{"formula": "CsAgI2", "sg": "I4/mcm", "xc": "r2SCAN+rVV10", "energy above the ground-state hull [meV atom⁻¹]": 6, "cohesive energy (E_coh) [eV per atom]": 2.75, "mass per unit volume [g cm⁻³]": 5.33, "formation energy with SOC [eV per atom]": -1.022}
{"formula": "cubic ZnIn2S4", "case": "bands: hse06, direction: fastest, kelvin: 300, field: 100, length: 50", "xc": "ensemble Monte Carlo (on r2SCAN's valleys corrected by HSE06)", "maximum of the electron velocity–field curve [10⁷ cm/s]": 1.25, "field required for 90% of maximum electron velocity [kV/cm]": 30, "(v_peak − v_d(2E_peak))/v_peak for electrons [%]": 16, "electron v_d (100 kV/cm) [10⁷ cm/s]": 1.05, "average electron energy at 100 kV/cm [eV]": 0.278, "electron v_avg from x = 0 to 50 nm under an applied field of 100 kV/cm [10⁷ cm/s]": 1.92}